formula	space group	functional	result
Mg$_2$FeGaMo$_2$O$_8$	Imm2, No. 44	r2SCAN+U	incompressibility 178 GPa
Sn3O4	P21/c	DFT-LDA	lowest ω$_{opt}$(Γ) (< 0 if imaginary) 79.74 cm^-1